DFT results

Compound; Symmetry; Case; Method; Result
YCuAl; P-62m; -; r²SCAN; "EFG Vzz (Y) -1.57 ×10²¹ V/m²; η of the EFG at Y 0.95; EFG Vzz (Al) 0.64 ×10²¹ V/m²; η of the EFG at Al 0.03; unsigned quadrupole coupling constant (QCC) of Al 2.26 MHz; highest nuclear quadrupole resonance frequency of aluminum 0.678 MHz"
ordered BaZn3Ga0.5Al0.5; C2/m; -; r²SCAN; "EFG Vzz (Ba) -6.68 ×10²¹ V/m²; η of the EFG at Ba 0.39; unsigned quadrupole coupling constant (QCC) of Ba 38.1 MHz; highest nuclear quadrupole resonance frequency of barium 19.6 MHz; EFG Vzz (Ga) 3.79 ×10²¹ V/m²; η of the EFG at Ga 0.57"
LiAlS2 (lithium aluminum disulfide); R-3m; -; HSE; average electron effective mass 0.50 m_0
K2CoS2; Ibam; at 300 K; r2SCAN+rVV10; "median speed of the phonons responsible for heat conduction along the easiest heat-flow direction 1.7 km s⁻¹; median lifetime of the phonons responsible for heat conduction along the easiest heat-flow direction 4.9 ps"
NaSrRhF6; P312; -; HSE; atomic volume 15.3 A^3/atom
AgAlGeS4; I-4; -; r²SCAN; elastic modulus c16 -1.5 GPa
Pd3Au2Ga2; C2/m; -; vdW-DF2; calculated band gap 0.00 eV
Rh3IrPt2; P4/mmm; -; r²SCAN; calculated electronic band gap Eg with SOC included 0.00 eV